DFT results

compound & space group & method & shortest Y–Ag bond length [Å] & shortest Y–Ga bond length [Å] & shortest Y–Al bond length [Å] \\
\hline
AlGaAg$_{2}$Y$_{4}$ & R$\bar{3}$m & r2SCAN & 3.06 & 3.08 & 3.16 \\